Simulation summary

At the r²SCAN+rVV10 with HSE06 band edges level, an arsenic vacancy (VAs) in monoclinic BaAsSe3 [P21/c] (remark: further charges may be stable) shows a ZPL (h⁺ capture at q = -1) of 1.39 eV, a reorganisation energy λ for hole capture by a centre of charge -1 of 0.51 eV, an average phonon energy ⟨ħω⟩ for hole trapping at a defect of charge -1 of 15 meV, a Huang–Rhys factor S (lower bound, hole capture, q = -1) of 33.2, a classical NMP hole-capture barrier (initial charge state -1) of 0.38 eV and a peak photon energy emitted if hole capture by the -1 charge state is radiative of 0.88 eV.